Experimental results

[measured] Cs2NaNdBr6 (cubic elpasolite (K2NaAlF6 type), Fm-3m, Z = 4): conventional cell volume = 1500 Å³, or 37.49 Å³ per atom